Computed values

With DFT (LDA), we obtain for ordered AuBr0.5I0.5 (space group P42cm) a unit cell volume (8 atoms) of 217.1 Å³ and a volume per atom of 27.14 Å³.
With DFT (PBEsol), we obtain for AlCs2F6Li (space group R-3m) a unit cell volume (hexagonal axes) of 912.0 Å³ and a number of atoms in the cell of 60.
With DFT (r2SCAN), we obtain for MoO6PaPu (space group P-31c) a unit cell volume (18 atoms) of 257.8 Å³.
Calculations on Nb7Ru (space group Im-3m) with DFT (r2SCAN) yield a unit cell volume (Z = 2) of 276.1 Å³ and a volume per atom of 17.26 Å³.